DFT results

- InBN2 (P3m1): r2SCAN+rVV10 unit cell volume 157.6 Å³, number of formula units Z 3, volume per atom 13.13 Å³
- monoclinic hafnium dioxide: PBEsol unit-cell volume 135.4 Å³, number of formula units Z 4
- Ga2SbSe (P4/mmm): r²SCAN unit cell volume (4 atoms) 88.57 Å³
- Ga2Al2PAs3 (Pmm2): PBEsol unit cell volume 177.2 Å³, number of formula units Z 1
- Sn$_{2}$GeSiO$_{8}$ (P2/m): PBEsol cell volume 124.2 Å³, number of formula units Z 1
- B20 chromium monosilicide: r²SCAN volume of the unit cell (8 atoms) 98.64 Å³, volume per atom 12.33 Å³
- K2PdCl4 (P4/mmm): PBEsol volume of the conventional unit cell 199.8 Å³, number of atoms in the cell 7
- CaIrO3 (Cmcm): revPBE unit-cell volume (20 atoms) 237.2 Å³, volume per atom 11.86 Å³
- wurtzite InP (P63mc): LDA volume of the unit cell 98.49 Å³, number of atoms in the cell 4
- BaVP$_{2}$ (P4/nmm): r²SCAN (remark: doubtful) unit cell volume 196.5 Å³, number of atoms in the cell 8, volume per atom 24.57 Å³
- B2 cobalt aluminide (Pm$\bar{3}$m): PBEsol unit cell volume 22.68 Å³, number of formula units Z 1
- SrSnP (P4/nmm): r²SCAN unit cell volume 172.3 Å³, number of atoms in the cell 6
- InAl$_{4}$P$_{3}$Bi$_{2}$ (R3m): r²SCAN unit cell volume (hexagonal axes, Z = 3) 774.6 Å³
- AlB3As4 (P-43m): PBEsol unit cell volume 127.1 Å³, number of formula units Z 1, volume per atom 15.89 Å³
- Fe$_{3}$Ir (R$\bar{3}$m): r²SCAN conventional cell volume (hexagonal axes) 153.8 Å³, number of formula units Z 3, volume per atom 12.82 Å³
- Be$_{2}$GeON$_{2}$ (P6$_{3}$mc): r²SCAN conventional cell volume 307.1 Å³, number of formula units Z 6
- WMo$_{3}$S$_{4}$Te$_{4}$ (P$\bar{6}$m2): rev-vdW-DF2 cell volume V 255.8 Å³, number of formula units Z 1
- CuSi$_{3}$ (R$\bar{3}$m): r²SCAN unit-cell volume (hexagonal axes, Z = 24) 1732 Å³
- MgPt(CN)$_{6}$ (Fm$\bar{3}$m): r2SCAN+rVV10 cell volume V (56 atoms) 1193 Å³, volume per atom 21.30 Å³
- Ru$_{2}$IrAg (Pmmm): PET-OMAD-S (machine-learned potential) unit cell volume 57.18 Å³, number of formula units Z 1
- In$_{5}$Sb$_{2}$As$_{3}$ (C2): PET-MAD-S 1.6 (machine-learned potential) conventional cell volume 617.1 Å³, number of atoms in the cell 20, volume per atom 30.86 Å³
- K$_{2}$Sr$_{2}$Pt (R$\bar{3}$m): r2SCAN+rVV10 unit cell volume (hexagonal axes, Z = 3) 758.1 Å³
- Fe2TiAl (Fm-3m): r²SCAN unit-cell volume 193.8 Å³, number of formula units Z 4
- HfNbN2 (P-6m2): PBEsol cell volume 43.86 Å³, number of formula units Z 1